cubic ZrAgAu4 (space group #216) | MACE-MPA-0 (machine-learned potential) | volume of the conventional unit cell 458.3 Å³ | number of atoms in the cell 24 | volume per atom 19.09 Å³
tetragonal LiCu2 (space group #139) | PET-OMat-S (machine-learned potential) | conventional cell volume 72.81 Å³ | number of atoms in the cell 6
trigonal KPbCrCl6 (space group #149) | r²SCAN+U+rVV10 | unit-cell volume 261.6 Å³ | number of formula units Z 1 | volume per atom 29.07 Å³
Au (space group I4/mmm) | PET-OMat-S (machine-learned potential) (remark: doubtful: it relaxed to a cell whose proportions differ from the given one's by over 8%) | unit cell volume 36.03 Å³ | number of atoms in the cell 2